Calculated properties

formula & space group & theory & remark & result \\
\hline
Mn2PbS6 & P-31m & r²SCAN & not the ground state & calculated bandgap energy 0.00 eV \\
Rh8Ge & I4/mmm & r²SCAN & - & V/N 13.8 A^3/atom \\
Zr3O & P6322 & GGA-PBEsol & - & electronic density of states near the Fermi level (within about 0.2 eV) 0.706 states/eV per atom \\
NaFeMo2O8 & C2/c & r²SCAN+U & - & Na-site Vzz 0.52 ×10²¹ V/m²; EFG asymmetry (Na) 0.65; size of the Na NMR quadrupolar coupling CQ 1.30 MHz; maximum sodium nuclear quadrupole resonance (NQR) frequency 0.694 MHz; Fe-site Vzz 1.75 ×10²¹ V/m²; EFG asymmetry (Fe) 0.80 \\